Computed values

ZrTiGeS6 (P3m1, trigonal)
functional: rVV10
average volume per atom: 21 Å³ per atom

BaAg4Al9 (I4/mcm, tetragonal)
functional: DFT-r2SCAN
hyperbolic window width: 0.00 eV
average imaginary part of the interband relative permittivity (800–2500 nm): 64

ThMn4Al8 (I4/mmm)
functional: DFT-r2SCAN
calculated bandgap: 0.0 eV

In0.1875Ga0.8125P0.8125Sb0.1875/Ge heterojunction (substrate: Ge(110))
functional: HSE06 + SOC
valence band offset ΔE_v (positive if lower in Ge): -0.650 eV
calculated band gap E_g of In0.1875Ga0.8125P0.8125Sb0.1875: 1.671 eV
calculated band gap E_g of Ge: 0.716 eV

WSi2(001) with a hexagonal NbN(10-10) overlayer
functional: r2SCAN+rVV10
ideal work of separation: 2.21 J/m²
minimum distance across the interface d_min: 1.85 Å
contact potential difference Φ(NbN) − Φ(WSi2): 1.02 eV

YAg2Sn2 (I4/mmm, tetragonal)
functional: DFT-r2SCAN
Y-4d N(E_F) per eV per Y atom: 0.52
Ag-4d N(E_F) per eV per Ag atom: 0.035
Sn-5s N(E_F) per eV per Sn atom: 0.025
Sn-5p N(E_F) per eV per Sn atom: 0.21

Pd7Zn3 (C2/m, monoclinic)
functional: DFT-r2SCAN
mean Bader basin volume V_Bader of Pd: 16.0 Å3
mean Bader basin volume V_Bader of Zn: 10.9 Å3

YScMg6 (P4/mmm, tetragonal)
functional: DFT-r2SCAN
D(E_F): 0.82 per eV per atom

LiBaAs (P-6m2, hexagonal), germanium-on-arsenic substitution (GeAs)
functional: r2SCAN+rVV10 with HSE06 band edges
donor level (+1/0) above E_v: 0.21 eV
donor level (+1/0) below E_c: 1.02 eV
acceptor level (0/-1) above E_v: 0.65 eV
acceptor level (0/-1) below E_c: 0.57 eV

Ba2Mg4InSn3 (P-4m2, tetragonal)
functional: DFT-r2SCAN
enthalpy of formation: -0.5 eV/atom

Mg2Sb (P4/nmm, tetragonal)
functional: DFT-HSE06
calculated band gap including spin-orbit coupling: 0.00 eV

ScNb2Pd9 (P4/mmm)
functional: DFT-r2SCAN
resistivity–mean free path product along the worst axis: 40.6 ×10⁻¹⁶ Ω m²
degree of transport spin polarisation: 35 %

YCu8In3 (R3m, rhombohedral)
functional: DFT-r2SCAN
D(E_F): 0.19 per eV per atom

ZnSiSb2 (I-42d), (101) surface
functional: r2SCAN+rVV10
VBM depth below vacuum: 4.6 eV

monoclinic silver antimony sulfide (C2/c, monoclinic), tin-on-antimony substitution (SnSb), in the growth that favours it most
functional: r2SCAN with HSE06 band edges
formation energy ΔE_f with the Fermi level at the center of the bandgap: 0.35 eV

Hf2Zr6Ta2O21 (Ima2), (100) surface
functional: DFT-r2SCAN
remark: may be polar
surface energy: 2.6 J/m²

C8H12N2NiO4S2 (P2_1, monoclinic)
functional: r2SCAN+rVV10
magnetic moment on the nickel atom: 1.64 μB

hexagonal cuprous phosphide, hole-type charge carriers
functional: r2SCAN + SOC
remark: The undoped crystal's own electrons and holes change the coefficient by 10 μV/K or more up to 10²¹ per cm³ at 300 K, up to 10²¹ at 600 K and up to 10²¹ at 900 K, and the second set's often at heavier doping and lower temperature too. Those values hang on the overlap, and on giving electrons and holes the same relaxation time. r2SCAN can close a real gap
absolute Seebeck coefficient S(T = 600 K) at doping level N = 1e+18 cm⁻³: 41 μV K⁻¹
absolute Seebeck coefficient S(T = 600 K) at doping level N = 1e+19 cm⁻³: 41 μV K⁻¹
absolute Seebeck coefficient S(T = 600 K) at doping level N = 1e+20 cm⁻³: 44 μV K⁻¹
absolute Seebeck coefficient S(T = 600 K) at doping level N = 1e+21 cm⁻³: 39 μV K⁻¹

Ca7Mg6Si14 (P6/mmm, hexagonal)
functional: DFT-r2SCAN
calculated bandgap: 0.0 eV

Lu2Co15Ru2 (P6_3/mmc, hexagonal)
functional: DFT-r2SCAN
compression modulus: 173 GPa

Bi6As10O23 (P1, triclinic)
functional: r2SCAN+rVV10
shear modulus: 20 GPa
Young's modulus (Y): 48 GPa

ScTiAg4Al2 (P4/mmm, tetragonal)
functional: DFT-r2SCAN
C11: 193 GPa
C12: 45.0 GPa
C13: 109 GPa
C33: 126 GPa
C44: 75.3 GPa
C66: 11.4 GPa

Rb2PaCl6 (Fm-3m)
functional: HSEsol
largest site-resolved magnetic moment: 0.89 μB
spontaneous magnetization: 0.04 T
ferromagnetic stabilization energy relative to the lowest competing magnetic order: 0.0 meV per magnetic atom

YMgCu (P-62m)
functional: DFT-r2SCAN
calculated bandgap: 0.0 eV